Simulation summary

KLiCdSe2 (P3m1) by HSE06 hybrid DFT => theoretical E_gap 2.07 eV
Y2MoFe3 (P63/mmc) by DFT (PBEsol) => theoretical E_gap 0.00 eV
LiPbB5O10 (P21/c) by HSE06 hybrid DFT => theoretical E_gap 1.81 eV
beta-Na2UO4 (Pbca) by r2SCAN meta-GGA => theoretical E_gap 2.34 eV